* tetragonal AgBrCl2Cs (I4/mmm): HSEsol conventional cell volume 589.2 Å³, number of atoms in the cell 20
* ZrSb2O6F2 (P-3m1): r²SCAN+D3(BJ) unit cell volume (Z = 1) 160.0 Å³
* CsCl-type CoSi (Pm-3m): PBEsol volume of the unit cell (Z = 1) 21.06 Å³
* rhombohedral AlLuO3 (R-3c): SCAN volume of the unit cell (hexagonal axes, Z = 6) 290.1 Å³
* tetragonal C2Y: LDA unit cell volume 78.96 Å³, number of atoms in the cell 6
* monoclinic HfSe6Sn2 (C2/m): optB88-vdW volume of the unit cell 488.7 Å³, number of atoms in the cell 18
* hexagonal GeSi (P-6m2): LDA volume of the conventional unit cell 84.31 Å³, number of atoms in the cell 4
* orthorhombic CuFePt (Imm2): EAM (force field) unit cell volume (6 atoms) 72.69 Å³, volume per atom 12.12 Å³
* rhombohedral Cr11KO17 (R3m): PBE+U unit cell volume (hexagonal axes, 87 atoms) 1123 Å³
* monoclinic Cu4O8SiSn (P2/m): PBE conventional cell volume (14 atoms) 149.7 Å³
* MoIrAl (Imma): r2SCAN unit cell volume (Z = 4) 175.8 Å³, volume per atom 14.65 Å³
* hexagonal CTiVW (P63mc): PET-OMat-S (machine-learned potential) unit cell volume (Z = 2) 106.6 Å³, volume per atom 13.32 Å³
* orthorhombic Al2LaO6Sc (Imm2): revTPSS unit cell volume 206.8 Å³, number of formula units Z 2
* orthorhombic Al3Pt (Pmmn): r2SCAN conventional cell volume 123.9 Å³, number of formula units Z 2
* trigonal ClPbSTl (P3m1): r²SCAN+rVV10 unit cell volume 116.3 Å³, number of atoms in the cell 4
* tetragonal GePb6Sn (P-42m): PBEsol unit cell volume 303.0 Å³, number of formula units Z 1, volume per atom 37.88 Å³
* hexagonal CdYZn4 (P6/mmm): MACE-MPA-0 (machine-learned potential) unit-cell volume 112.4 Å³, number of atoms in the cell 6
* Ba2RhBi2 (Imm2): r2SCAN conventional cell volume (10 atoms) 374.5 Å³, volume per atom 37.45 Å³
* cubic Cs3NaTe (Pm-3m): PBEsol unit-cell volume 390.4 Å³, number of formula units Z 1, volume per atom 78.08 Å³
* orthorhombic InLaSnZn (Pmmm): r2SCAN cell volume V (4 atoms) 101.8 Å³
* hexagonal Ag4LaMg6 (P-6m2): r2SCAN cell volume V (Z = 1) 237.6 Å³
* tetragonal HgNa2S2 (I4/mmm): BEEF-vdW cell volume (10 atoms) 268.6 Å³
* rhombohedral CPSTa4 (R-3m): r²SCAN+rVV10 volume of the conventional unit cell (hexagonal axes, 42 atoms) 656.0 Å³, volume per atom 15.62 Å³
* hexagonal AgMg14Sb (P-6m2): optB88-vdW unit cell volume (16 atoms) 354.4 Å³, volume per atom 22.15 Å³